LaYO2(O2) [P2_1/m, monoclinic] (temperature: 300, mass of: O, mass: 64.0) was studied in Boltzmann equation in r2SCAN, with O's mass set to 64, where its share of κ_lat due to interband phonon tunnelling at room temperature (r2SCAN, Boltzmann equation, mass substitution on one element) equals 7.00 %, its 4-phonon to total scattering rate ratio τ_4ph⁻¹/τ_tot⁻¹ for heat-carrying modes with one element's mass rescaled (phonon BTE, r2SCAN, 300 K) equals 7.8 %, its mean free path Λ50 at which the normalized cumulative κ_lat reaches 0.5 (r²SCAN BTE, one element's mass modified, T = 300 K) equals 14.4 nm, its r2SCAN phonon thermal conductivity in the a direction at room temperature from Boltzmann transport theory with one element's mass artificially altered equals 4.95 W/(m K), its κl,b (300 K, BTE, r2SCAN, mass substitution on one element) equals 5.22 W/(m K) and its κph ∥ c (300 K, phonon BTE, DFT-r2SCAN, modified mass for one element) equals 4.04 W/(m K).
AgZnInSe3 [Cm, monoclinic] (temperature: 300, mass of: Se, mass: 127.6) was studied in Boltzmann equation in r2SCAN+rVV10, with Se's mass set to 127.6, where its share of κ_lat due to interband phonon tunnelling at room temperature (r2SCAN, Boltzmann equation, mass substitution on one element) equals 6.58 %, its 4-phonon to total scattering rate ratio τ_4ph⁻¹/τ_tot⁻¹ for heat-carrying modes with one element's mass rescaled (phonon BTE, r2SCAN, 300 K) equals 37.5 %, its mean free path Λ50 at which the normalized cumulative κ_lat reaches 0.5 (r²SCAN BTE, one element's mass modified, T = 300 K) equals 14.4 nm, its r2SCAN phonon thermal conductivity in the a direction at room temperature from Boltzmann transport theory with one element's mass artificially altered equals 1.30 W/(m K), its κl,b (300 K, BTE, r2SCAN, mass substitution on one element) equals 1.66 W/(m K) and its κph ∥ c (300 K, phonon BTE, DFT-r2SCAN, modified mass for one element) equals 1.16 W/(m K).